Within r2SCAN, tetragonal VNi9Sn2 in #123 is found to have a R(450 nm) of 61 %, a R(550 nm) of 67 %, a R(633 nm) of 67 % and a R(650 nm) of 68 %.